Crystal; Symmetry; System; Functional; Remark; Result
NaYPO4F; C2/m; Vac_O center, atomic position 4i: 0.24, 0, 0.99; DD-RSH-CAM; -; "transition level above valence band (+2/0) 5.22 eV; transition level below conduction band (+2/0) 4.75 eV; transition level above valence band (0/-2) 8.59 eV; transition level below conduction band (0/-2) 1.38 eV"
hexagonal antiperovskite Ba3SbN; -; Tm_Ba center; HSE06; 4f levels left out; "transition level above valence band (+1/0) 1.43 eV; transition level below conduction band (+1/0) 0.00 eV"
alpha-silicon nitride; P31c; Ge_Si center, Wyckoff position 6c at (0.08, 0.51, 0); DD-RSH-CAM; -; "transition level above valence band (0/-2) 5.88 eV; transition level below conduction band (0/-2) 1.42 eV"
MgSb2O4; P42/mbc; Li on Mg's site; r²SCAN with HSE06 band edges; further charges may be stable; "transition level above valence band (0/-1) 0.77 eV; transition level below conduction band (0/-1) 2.65 eV"
Zr–O glass (33.3 at.% Zr and 66.7 at.% O); -; Hf_Zr center, site average; HSE06; "this method failed its lab check; a learned potential made the glass; the carrier often lies away from the defect"; "transition level above valence band (+1/0) 0.90 eV; transition level below conduction band (+1/0) 4.31 eV; transition level above valence band (0/-1) 4.67 eV; transition level below conduction band (0/-1) 0.54 eV"
Bi3In5S12; C2/m; In vacancy, site 2c at 0 0 0.5; r²SCAN with HSE06 band edges; further charges may be stable; "transition level above valence band (+1/-3) 0.68 eV; transition level below conduction band (+1/-3) 1.40 eV"
ordered Cd0.25Zn0.75Se; P-43m; Se_i center; r²SCAN with HSE06 band edges; -; "transition level above valence band (+1/0) 0.46 eV; transition level below conduction band (+1/0) 1.64 eV"
carbon; Fd-3m; Au_C center; DD-RSH-CAM; -; "transition level above valence band (+2/+1) 0.82 eV; transition level below conduction band (+2/+1) 4.76 eV; transition level above valence band (+1/0) 2.29 eV; transition level below conduction band (+1/0) 3.28 eV; transition level above valence band (0/-1) 3.32 eV; transition level below conduction band (0/-1) 2.26 eV"
CaMgAsO4F; C2/c; La_Ca center; HSE06; -; "transition level above valence band (+1/-1) 5.24 eV; transition level below conduction band (+1/-1) 1.08 eV"
wurtzite-derived Mg2SbN3; -; H_i center; HSE06; -; "transition level above valence band (+1/0) 2.66 eV; transition level below conduction band (+1/0) 0.04 eV"
Al–N glass (50 at.% Al and 50 at.% N); -; Vac_N center, site average; HSE06; "this method failed its lab check in oxides; a learned potential made the glass; the carrier often lies away from the defect"; "transition level above valence band (+1/-1) 2.79 eV; transition level below conduction band (+1/-1) 0.72 eV"
O3-NaRhO2; R-3m; Ho on Na's site; r²SCAN with HSE06 band edges; "further charges may be stable; 4f levels left out"; "transition level above valence band (+2/+1) 2.00 eV; transition level below conduction band (+2/+1) 1.22 eV"